DFT results

Compound	Symmetry	Functional	Remark	Result
orthorhombic NbFeBe	Imma	PBEsol	-	total magnetic moment 0.00 μB per formula unit
PtCo4Ni3	Pmm2	PBEsol	another spin order may be lower	total magnetic moment 9.03 μB per formula unit
cubic ZrNi$_4$Au	F-43m	r2SCAN	the magnetic order is undecided	total magnetic moment 0.62 μB per formula unit
orthorhombic KTiOTe	Pmm2	LAK	another spin order may be lower	net magnetic moment 1.04 μB per formula unit
trigonal BiSiTe$_3$	P-31m	r²SCAN+rVV10	-	net magnetic moment 0.00 μB/formula unit
monoclinic NiH$_4$I$_2$O$_{10}$·6H$_2$O	P2$_1$/c	r²SCAN+rVV10	-	magnetic moment 2.00 μB per formula unit
KCuPuBr5	C2/c	r²SCAN+U	-	net moment per formula unit 5.00 μB
orthorhombic Rb$_2$Zn$_3$S$_4$	Ibam	r²SCAN+rVV10	-	net magnetic moment 0.00 μB per formula unit
tetragonal CeOBr	P4/nmm	r2SCAN	-	total spin moment 1.00 μB per formula unit
orthorhombic NaBiS$_2$	Ccc2	r2SCAN	-	net magnetic moment 0.00 μB per formula unit
MnSO4	P-1	r²SCAN+U	-	total magnetic moment per formula unit 0.00 μB
Rh3Co4Ni	Pm	BEEF-vdW	another spin order may be lower	total magnetic moment per formula unit 9.21 μB